formula	space group	theory	result
Ni₄Cu₃LaO₁₂	Im3̄, cubic	r2SCAN+U	shortest Cu–O bond length 1.85 Å; shortest Ni–O bond length 1.95 Å; shortest La–O bond length 2.60 Å
Nb₃I₇Cl	P3m1, trigonal	r2SCAN+rVV10	shortest Nb–Cl bond length 2.46 Å; shortest Nb–I bond length 2.75 Å
AlMo₆V₂	C2/m, monoclinic	r²SCAN	shortest Mo–Mo distance 2.60 Å; shortest V–Mo bond length 2.61 Å; shortest Mo–Al bond length 2.70 Å
HfAgAu2	Pmmn	r²SCAN	shortest Ag–Au bond length 2.85 Å; shortest Hf–Au bond length 2.87 Å
Cr2Rh3	I4/mmm	r²SCAN	shortest Cr–Rh bond length 2.65 Å
Mg2Pd2Al	Immm	r²SCAN	shortest Pd–Al bond length 2.47 Å; shortest Mg–Pd bond length 2.77 Å
Li2VPN4	I-4	r²SCAN	shortest P–N bond length 1.64 Å; shortest V–N bond length 1.80 Å; shortest Li–N bond length 2.10 Å
Ga₂Au₆Sb	C2/m, monoclinic	r²SCAN	shortest Au–Ga bond length 2.62 Å; shortest Au–Au distance 2.81 Å; shortest Au–Sb bond length 2.85 Å